DFT results

Compound; Space group; Functional; Result
Ba4Zr3O10; I4/mmm; WC; "unit-cell volume (Z = 2) 528.4 Å³; volume per atom 15.54 Å³"
Ge(SO₄)₂; #14; r2SCANh; unit cell volume (22 atoms) 250.4 Å³
Ca-Pd-In-Sn compound Ca₂Pd₄InSn; #164; SevenNet-l3i5 (machine-learned potential); "volume of the unit cell 169.2 Å³; number of formula units Z 1"
Sb2GaP2As; Imm2; WC; "volume of the unit cell 316.5 Å³; number of formula units Z 2"
BaCa₅ZrO₈ (barium calcium zirconium oxide); #71; DFT-PBEsol; "volume of the unit cell 460.5 Å³; number of formula units Z 2"
Ru-Pt compound Ru₆Pt; #166; r2SCAN+SOC; "unit cell volume (hexagonal axes) 289.8 Å³; number of atoms in the cell 21"
CaCuGaP₂ (calcium copper gallium phosphide); #119; DFT-PBEsol; "conventional cell volume 176.1 Å³; number of atoms in the cell 10"
Cs3RbAu2P2; Pm; r2SCAN+SOC; "unit-cell volume 274.4 Å³; number of formula units Z 1"
CaSn₂Sb₂ (calcium tin antimonide); #164; PET-OMat-S (machine-learned potential); "unit-cell volume 160.7 Å³; number of formula units Z 1; volume per atom 32.14 Å³"
Cd₂Zn₃S₅ (cadmium zinc sulfide); #160; AM05; "unit cell volume (hexagonal axes) 657.6 Å³; number of formula units Z 3"
CsCl-type LaAg; Pm-3m; r2SCAN0; "volume of the unit cell 56.32 Å³; number of formula units Z 1; volume per atom 28.16 Å³"
Ba-Ir-Zn compound BaIrZn₃; #74; DFT-r2SCAN; volume of the conventional unit cell (Z = 4) 449.8 Å³
Pb₂CdBeS₄ (lead cadmium beryllium sulfide); #156; DFT-PBEsol; unit-cell volume (Z = 1) 202.4 Å³
Lu-Ni-Zn compound Lu₂NiZn; #225; SOGGA; "cell volume V 296.4 Å³; number of formula units Z 4"
BaRh₂Sb (barium rhodium antimonide); #166; r2SCAN+rVV10; unit cell volume (hexagonal axes, 12 atoms) 292.2 Å³
Ag16InGa8Al7Se32; I-4; HSEsol; "volume of the conventional unit cell 3108 Å³; number of formula units Z 2"